DFT results

Q: What does r²SCAN give for the (31-1) surface of Y2Mg3Ag2 [C2/m] (ending in Ag over Y)?
A: The half the trace of the surface stress tensor (tensile positive) is 0.4 N/m.

Q: What does isotropic Eliashberg theory in r2SCAN give for ZrNb2C3 [C2/m]?
A: The superconducting critical temperature Tc from the isotropic Eliashberg equations is 8.5 K.